DFT results

With DFT-r2SCAN, we obtain for rhombohedral Al1 P1 Si1 (space group R3m) (calculated at 600 K) a frequency below which heat is carried in 100 nm grains (50%) of 147 cm-1 and a frequency below which heat is carried in 100 nm grains (90%) of 259 cm-1. Calculations on double perovskite LiSm2OsO6 (calculated at 600 K) with DFT-r2SCAN yield a frequency below which heat is carried in 100 nm grains (50%) of 57 cm-1 and a frequency below which heat is carried in 100 nm grains (90%) of 227 cm-1. With DFT-r2SCAN, we obtain for monoclinic Bi1 O4 Y1 (space group C2/c) (calculated at 300 K) a frequency below which heat is carried in 100 nm grains (50%) of 77 cm-1 and a frequency below which heat is carried in 100 nm grains (90%) of 317 cm-1. With DFT-r2SCAN, we obtain for PbFCl-type NdSF (calculated at 600 K) a frequency below which heat is carried in 100 nm grains (50%) of 78 cm-1 and a frequency below which heat is carried in 100 nm grains (90%) of 216 cm-1. With DFT-r2SCAN, we obtain for tetragonal Al2S3 (calculated at 600 K) a frequency below which heat is carried in 100 nm grains (50%) of 76 cm-1 and a frequency below which heat is carried in 100 nm grains (90%) of 212 cm-1. Calculations on monoclinic Cu1 P2 (space group P2_1/c) (calculated at 300 K) with DFT-r2SCAN yield a frequency below which heat is carried in 100 nm grains (50%) of 57 cm-1 and a frequency below which heat is carried in 100 nm grains (90%) of 177 cm-1. With r2SCAN+U, we obtain for cubic Cr3B7O13I boracite (calculated at 300 K) a frequency below which heat is carried in 100 nm grains (50%) of 79 cm-1 and a frequency below which heat is carried in 100 nm grains (90%) of 368 cm-1. With DFT-r2SCAN, we obtain for trigonal Ge1 In1 O3 (space group P-31m) (calculated at 300 K) a frequency below which heat is carried in 100 nm grains (50%) of 79 cm-1 and a frequency below which heat is carried in 100 nm grains (90%) of 193 cm-1. With DFT-r2SCAN, we obtain for tetragonal O5 S2 Tb2 Ti2 (space group I4/mmm) (calculated at 300 K) a frequency below which heat is carried in 100 nm grains (50%) of 95 cm-1 and a frequency below which heat is carried in 100 nm grains (90%) of 353 cm-1. Calculations on AgSb5O13 (space group Cmcm) (at 600 K) with DFT-r2SCAN yield a frequency below which heat is carried in 100 nm grains (50%) of 104 cm-1 and a frequency below which heat is carried in 100 nm grains (90%) of 331 cm-1. With r2SCAN+U, we obtain for olivine-type NiPO4 (calculated at 600 K) a frequency below which heat is carried in 100 nm grains (50%) of 89 cm-1 and a frequency below which heat is carried in 100 nm grains (90%) of 222 cm-1. Calculations on orthorhombic Al2 Bi1 O8 Sb1 (space group Cmmm) (calculated at 600 K) with DFT-r2SCAN yield a frequency below which heat is carried in 100 nm grains (50%) of 125 cm-1 and a frequency below which heat is carried in 100 nm grains (90%) of 335 cm-1.